DFT results

When a neutral Ga vacancy (5-fold site) in Ca3Pt2Ga9 in C2/m (28-atom cell) is calculated with r2SCAN meta-GGA, the density of states within about 0.4 eV of the Fermi level is 0.322 states/eV per atom.